Calculated properties

1. BaYNiO4 (P-1): r²SCAN+U (remark: the magnetic order is undecided) total magnetic moment per atom 0.14 Bohr magnetons per atom
2. Sc3SiTe2 (P-3m1): r2SCAN total magnetic moment per atom 0.00 Bohr magnetons per atom
3. (10-10) Sc2Fe3Al surface (P63/mmc), 4.3 Å film: PBEsol total magnetic moment per atom 0.85 Bohr magnetons per atom
4. Fe4CoIn2 (R-3m): PBEsol+SOC total magnetic moment per atom 1.44 Bohr magnetons per atom
5. LiV(HPO4)(PO4) (P21): r²SCAN+U total magnetic moment per atom 0.08 Bohr magnetons per atom
6. CoGe2 (Pnnm): r2SCAN total magnetic moment per atom 0.32 Bohr magnetons per atom
7. Cs5Bi4 (C2/m): r²SCAN+rVV10 total magnetic moment per atom 0.00 Bohr magnetons per atom
8. Ti4Te5 (P1): r²SCAN+rVV10 total magnetic moment per atom 0.00 Bohr magnetons per atom
9. Cu2Al2O5 (R-3m): r2SCAN (remark: the magnetic order is undecided) total magnetic moment per atom 0.22 Bohr magnetons per atom
10. Fe2SbSe3 (Pm): r2SCAN total magnetic moment per atom 0.00 Bohr magnetons per atom
11. L21 Ni2TiGa: PBE+D3 total magnetic moment per atom 0.00 Bohr magnetons per atom
12. GdCuO2 (R-3m): r²SCAN+U total magnetic moment per atom 0.00 Bohr magnetons per atom
13. NbCo2CdP3 (P21/m): r²SCAN+rVV10 total magnetic moment per atom 0.00 Bohr magnetons per atom
14. CoInCr4Se8 (F-43m): r2SCAN total magnetic moment per atom 0.71 Bohr magnetons per atom
15. TaFe4Cd (F-43m): r2SCAN total magnetic moment per atom 1.21 Bohr magnetons per atom
16. Ta4CoW5 (P4/mmm), on the lattice of Ta4NbW5: r2SCAN total magnetic moment per atom 0.21 Bohr magnetons per atom